DFT results

DFT (r2SCAN) gives monoclinic W2SnO8 [P2/c, #13] an energy above the hull (EAH) of 67 meV/atom, an energy of cohesion of 5.94 eV atom⁻¹, a D_calc of 7.54 g/cm^3 and a DFT+SOC formation energy of -2.112 eV atom⁻¹.
r2SCAN+U predicts that monoclinic TcCuCa2O6 [P21/c, #14] has an energy above the hull (EAH) of 26 meV/atom and a D_calc of 4.90 g/cm^3.
DFT (r2SCAN) predicts that orthorhombic ZrMnAgS4 [Imma, #74] has an energy above the hull (EAH) of 18 meV/atom, an energy of cohesion of 4.49 eV atom⁻¹ and a D_calc of 4.31 g/cm^3.
DFT (r2SCAN) predicts that tetragonal PtSe [P42/mmc, #131] has an energy above the hull (EAH) of 17 meV/atom, an energy of cohesion of 4.48 eV atom⁻¹, a D_calc of 10.51 g/cm^3 and a DFT+SOC formation energy of -0.342 eV atom⁻¹.